Computed values

With MS0, we obtain for SrNi<sub>2</sub>In<sub>3</sub> (space group P6/mmm, #191) an energy of formation of -0.24 eV per atom. Calculations on Fr3CsBr4I4 (space group Amm2) with SOGGA yield an energy of formation of -1.23 eV per atom. With r²SCAN, we obtain for Sc<sub>3</sub>In<sub>5</sub> (space group Cmmm, #65) an energy of formation of -0.47 eV per atom. With HSE06, we obtain for AlMo<sub>2</sub>O<sub>6</sub> (space group P4<sub>2</sub>/mnm, #136) an energy of formation of -2.22 eV per atom. With r2SCAN+SOC, we obtain for BaAu<sub>2</sub>Si<sub>2</sub> (space group I4/mmm, #139) an energy of formation of -0.48 eV per atom. Calculations on TiMo2S5Se (space group P3m1) with LDA (remark: doubtful: it includes the strain energy of another functional's geometry) yield an energy of formation of -1.10 eV per atom. Calculations on BaScPd (space group P4/nmm) with r²SCAN yield an energy of formation of -0.50 eV per atom. With r2SCANh, we obtain for Cu<sub>2</sub>MgGeTe<sub>4</sub> (space group I-42m, #121) an energy of formation of -0.39 eV per atom. Calculations on Sc2S2Se (space group R3m) with r2SCAN+D3(BJ) yield an energy of formation of -2.11 eV per atom. With r²SCAN, we obtain for Pd<sub>5</sub>Ag<sub>2</sub>Bi<sub>2</sub> (space group C2/m, #12) an energy of formation of -0.12 eV per atom. With SCAN+rVV10, we obtain for Hf<sub>4</sub>C<sub>2</sub>AsS (space group P-6m2, #187) (remark: doubtful: it includes the strain energy of another functional's geometry) an energy of formation of -1.31 eV per atom. Calculations on Na2SnO3 (space group C2/c) with r²SCAN yield an energy of formation of -1.93 eV per atom. Experimentally, Na2SnO3 (phase not stated) has a formation enthalpy of -276 kcal/mol (298 K). Calculations on UPt2In (space group I4/mmm) with HSE06 (remark: doubtful: it includes the strain energy of another functional's geometry) yield an energy of formation of -0.92 eV per atom. Calculations on UIBr2 (space group Cmcm) with r2SCAN+rVV10 yield an energy of formation of -1.59 eV per atom. With BEEF-vdW, we obtain for Zr2Pt3In2 (space group R-3m) an energy of formation of -0.69 eV per atom. With r2SCAN+rVV10, we obtain for LiBeGaCl<sub>4</sub> (space group P2<sub>1</sub>/m, #11) an energy of formation of -1.53 eV per atom.